Calculated properties

Y5MgAu4 in P4/mmm; r2SCAN; σ_abs/V for a small spherical nanoparticle in water at λ = 400–700 nm 29 μm²/μm³; σ_abs/V for a small spherical nanoparticle in water at λ = 700–1350 nm 7.5 μm²/μm³
LaYbSe3 in Cmcm; r²SCAN+rVV10; σ_abs/V for a small spherical nanoparticle in water at λ = 400–700 nm 3.6 μm²/μm³; σ_abs/V for a small spherical nanoparticle in water at λ = 700–1350 nm 4.1 μm²/μm³
Ta4NbCr in P4/mmm; r2SCAN; σ_abs/V for a small spherical nanoparticle in water at λ = 400–700 nm 13 μm²/μm³; σ_abs/V for a small spherical nanoparticle in water at λ = 700–1350 nm 5.5 μm²/μm³
Zr6PtBi in Pm-3; r2SCAN; σ_abs/V for a small spherical nanoparticle in water at λ = 400–700 nm 17 μm²/μm³; σ_abs/V for a small spherical nanoparticle in water at λ = 700–1350 nm 2.8 μm²/μm³